Simulation summary

AgHgInF6 (P42nm) / r2SCAN / ΔE(VB1–VB2) 0.00 eV
LiKRbAs (R3m) / r2SCAN+rVV10 / ΔE(VB1–VB2) 0.00 eV
KCaHoBr6 (P-31c) / r2SCAN+rVV10 / ΔE(VB1–VB2) 0.00 eV
C10H6O4 (Fdd2) / r2SCAN+rVV10 / ΔE(VB1–VB2) 0.00 eV
Mg3K2Cl8 (C2/m) / r2SCAN+rVV10 / ΔE(VB1–VB2) 0.01 eV
YTb2Tl3Te6 (C2/m) / r2SCAN+rVV10 / ΔE(VB1–VB2) 0.92 eV
C12H16N2O6S2 (P21/c) / r2SCAN+rVV10 / ΔE(VB1–VB2) 0.02 eV
CaNaCl3 (R-3) / r2SCAN+rVV10 / ΔE(VB1–VB2) 0.01 eV